Q: What does r²SCAN give for Al5NiCo4 [P4/mmm]?
A: The cobalt 3d density of states at the Fermi energy per eV per cobalt atom is 0.39, the nickel 3d density of states at the Fermi energy per eV per nickel atom is 0.42 and the aluminum 3p density of states at the Fermi energy per eV per aluminum atom is 0.13.

Q: What does r²SCAN give for PtMgCa2O6 [P2_1/c]?
A: The calcium 3d density of states at the Fermi energy per eV per calcium atom is 0.050, the platinum 5d density of states at the Fermi energy per eV per platinum atom is 1.14 and the oxygen 2p density of states at the Fermi energy per eV per oxygen atom is 0.36.

Q: What does r²SCAN give for Pt2Li3P [I4_1/amd]?
A: The platinum 5d density of states at the Fermi energy per eV per platinum atom is 0.16 and the phosphorus 3p density of states at the Fermi energy per eV per phosphorus atom is 0.48.

Q: What does r²SCAN give for Sc5Pd6Ag [Immm]?
A: The scandium 3d density of states at the Fermi energy per eV per scandium atom is 0.78, the palladium 4d density of states at the Fermi energy per eV per palladium atom is 0.18 and the silver 4d density of states at the Fermi energy per eV per silver atom is 0.060.

Task: estimate the r²SCAN result for Pd6TiCa [P4/mmm].
Answer: calcium 3d density of states at the Fermi energy per eV per calcium atom 0.23, titanium 3d density of states at the Fermi energy per eV per titanium atom 0.81 and palladium 4d density of states at the Fermi energy per eV per palladium atom 0.46

Q: What does r²SCAN give for Rh2GeBi [Pmc2_1]?
A: The rhodium 4d density of states at the Fermi energy per eV per rhodium atom is 0.19, the germanium 4s density of states at the Fermi energy per eV per germanium atom is 0.021, the germanium 4p density of states at the Fermi energy per eV per germanium atom is 0.14, the bismuth 6s density of states at the Fermi energy per eV per bismuth atom is 0.021 and the bismuth 6p density of states at the Fermi energy per eV per bismuth atom is 0.12.

Task: estimate the r2SCAN+rVV10 result for GaLaP [C2/m].
Answer: lanthanum 5d density of states at the Fermi energy per eV per lanthanum atom 0.30, lanthanum 4f density of states at the Fermi energy per eV per lanthanum atom 0.062, gallium 4s density of states at the Fermi energy per eV per gallium atom 0.055, gallium 4p density of states at the Fermi energy per eV per gallium atom 0.27 and phosphorus 3p density of states at the Fermi energy per eV per phosphorus atom 0.065

Q: What does r2SCAN+rVV10 give for Y8Sb3Te4 [C2/m]?
A: The yttrium 4d density of states at the Fermi energy per eV per yttrium atom is 0.71, the antimony 5s density of states at the Fermi energy per eV per antimony atom is 0.004, the antimony 5p density of states at the Fermi energy per eV per antimony atom is 0.094, the tellurium 5s density of states at the Fermi energy per eV per tellurium atom is 0.004 and the tellurium 5p density of states at the Fermi energy per eV per tellurium atom is 0.067.

Task: estimate the r²SCAN result for Sr7Ba3 [Amm2].
Answer: barium 5d density of states at the Fermi energy per eV per barium atom 0.47 and strontium 4d density of states at the Fermi energy per eV per strontium atom 0.42

Task: estimate the r²SCAN result for Pt2Sc2Si3 [Cmcm].
Answer: scandium 3d density of states at the Fermi energy per eV per scandium atom 0.59, platinum 5d density of states at the Fermi energy per eV per platinum atom 0.26 and silicon 3p density of states at the Fermi energy per eV per silicon atom 0.21

Task: estimate the r2SCAN+rVV10 result for BaCuAs [P63/mmc].
Answer: barium 5d density of states at the Fermi energy per eV per barium atom 0.11, copper 3d density of states at the Fermi energy per eV per copper atom 0.019, arsenic 4s density of states at the Fermi energy per eV per arsenic atom 0.00 and arsenic 4p density of states at the Fermi energy per eV per arsenic atom 0.050

Task: estimate the r²SCAN result for BaPt2Cu [R-3m].
Answer: barium 5d density of states at the Fermi energy per eV per barium atom 0.22, platinum 5d density of states at the Fermi energy per eV per platinum atom 0.60 and copper 3d density of states at the Fermi energy per eV per copper atom 0.23

Task: estimate the r2SCAN+rVV10 result for La6CTe5 [C2/m].
Answer: lanthanum 5d density of states at the Fermi energy per eV per lanthanum atom 0.90, lanthanum 4f density of states at the Fermi energy per eV per lanthanum atom 0.12, carbon 2p density of states at the Fermi energy per eV per carbon atom 0.057, tellurium 5s density of states at the Fermi energy per eV per tellurium atom 0.005 and tellurium 5p density of states at the Fermi energy per eV per tellurium atom 0.073

Q: What does r²SCAN give for AlAu6Ag5 [Cmmm]?
A: The silver 4d density of states at the Fermi energy per eV per silver atom is 0.047, the gold 5d density of states at the Fermi energy per eV per gold atom is 0.089 and the aluminum 3p density of states at the Fermi energy per eV per aluminum atom is 0.47.

Task: estimate the r²SCAN result for ZnPd3Ti [C2/m].
Answer: titanium 3d density of states at the Fermi energy per eV per titanium atom 1.04, palladium 4d density of states at the Fermi energy per eV per palladium atom 0.17 and zinc 3d density of states at the Fermi energy per eV per zinc atom 0.009

Q: What does r²SCAN give for Pt4ScSr2Ge3 [P-4m2]?
A: The strontium 4d density of states at the Fermi energy per eV per strontium atom is 0.34, the scandium 3d density of states at the Fermi energy per eV per scandium atom is 0.54, the platinum 5d density of states at the Fermi energy per eV per platinum atom is 0.28, the germanium 4s density of states at the Fermi energy per eV per germanium atom is 0.038 and the germanium 4p density of states at the Fermi energy per eV per germanium atom is 0.41.

Q: What does r2SCAN+rVV10 give for Bi6AgIr [C2/m]?
A: The iridium 5d density of states at the Fermi energy per eV per iridium atom is 0.55, the silver 4d density of states at the Fermi energy per eV per silver atom is 0.12, the bismuth 6s density of states at the Fermi energy per eV per bismuth atom is 0.055 and the bismuth 6p density of states at the Fermi energy per eV per bismuth atom is 0.39.

Task: estimate the r²SCAN result for Au8Ag2Rh [C2/m].
Answer: rhodium 4d density of states at the Fermi energy per eV per rhodium atom 1.30, silver 4d density of states at the Fermi energy per eV per silver atom 0.065 and gold 5d density of states at the Fermi energy per eV per gold atom 0.089

Task: estimate the r²SCAN result for La4Pd12Au [Im-3m].
Answer: lanthanum 5d density of states at the Fermi energy per eV per lanthanum atom 0.27, lanthanum 4f density of states at the Fermi energy per eV per lanthanum atom 0.027, palladium 4d density of states at the Fermi energy per eV per palladium atom 0.081 and gold 5d density of states at the Fermi energy per eV per gold atom 0.15

Q: What does r²SCAN give for In2Cu5Mg [P4/mmm]?
A: The copper 3d density of states at the Fermi energy per eV per copper atom is 0.077, the indium 5s density of states at the Fermi energy per eV per indium atom is 0.069 and the indium 5p density of states at the Fermi energy per eV per indium atom is 0.44.

Q: What does r2SCAN+rVV10 give for Bi2InMg [P4/mmm]?
A: The indium 5s density of states at the Fermi energy per eV per indium atom is 0.12, the indium 5p density of states at the Fermi energy per eV per indium atom is 0.34, the bismuth 6s density of states at the Fermi energy per eV per bismuth atom is 0.029 and the bismuth 6p density of states at the Fermi energy per eV per bismuth atom is 0.53.

Q: What does r²SCAN give for Sn2Al3MnLa3 [P-62m]?
A: The lanthanum 5d density of states at the Fermi energy per eV per lanthanum atom is 0.64, the lanthanum 4f density of states at the Fermi energy per eV per lanthanum atom is 0.066, the manganese 3d density of states at the Fermi energy per eV per manganese atom is 0.70, the aluminum 3p density of states at the Fermi energy per eV per aluminum atom is 0.17, the tin 5s density of states at the Fermi energy per eV per tin atom is 0.014 and the tin 5p density of states at the Fermi energy per eV per tin atom is 0.21.

Q: What does r²SCAN give for MgScY [P4/nmm]?
A: The yttrium 4d density of states at the Fermi energy per eV per yttrium atom is 0.87 and the scandium 3d density of states at the Fermi energy per eV per scandium atom is 0.65.

Task: estimate the r²SCAN result for Al7CuSr2 [P-4m2].
Answer: strontium 4d density of states at the Fermi energy per eV per strontium atom 0.30, copper 3d density of states at the Fermi energy per eV per copper atom 0.091 and aluminum 3p density of states at the Fermi energy per eV per aluminum atom 0.22